formula  symmetry  method  result
hydrogen trititanate (Ti3O5(OH)2)  C2/m  HSEsol  volume of the conventional unit cell 544.3 Å³; number of atoms in the cell 48; volume per atom 11.34 Å³
Cu4Co5Se8  P4/mmm  r2SCAN  unit cell volume (Z = 2) 605.5 Å³
layered antiperovskite Li7O2Br3  -  PBE  unit cell volume (24 atoms) 342.7 Å³; volume per atom 14.28 Å³
Cu2VO5  P-1  r2SCAN  volume of the unit cell (Z = 2) 189.8 Å³; volume per atom 11.86 Å³
W3MoSi2C6  P3m1  MS-B86bl  unit cell volume (12 atoms) 143.5 Å³
VFeCo2  R-3m  r2SCAN  volume of the unit cell (hexagonal axes) 407.2 Å³; number of atoms in the cell 36
MnFeAu4Pd3  Cm  PET-OMat-S (machine-learned potential)  cell volume V (Z = 2) 289.3 Å³
dehydroxylated pyrophyllite (Al2Si4O11)  -  HSE06+D3(BJ)  conventional cell volume 216.6 Å³; number of formula units Z 1